[DFT (PBE)] CuLi7O11 (space group Cm, no. 8): magnetic moment per formula unit = 0.91 μB
[hybrid DFT (HSE06)] FeYZn5 (space group P4/mmm, no. 123) (remark: not the ground state): total magnetic moment = 0.00 μB/formula unit
[hybrid DFT (HSE06)] DyNaS2 (space group R-3m, no. 166) (remark: other calculations of this phase find no net moment): total magnetic moment per formula unit = 5.0 μB
[DFT (r2SCAN)] As20Hf5Mg4Sc11 (space group I4/m, no. 87): total spin moment = 0.00 μB per formula unit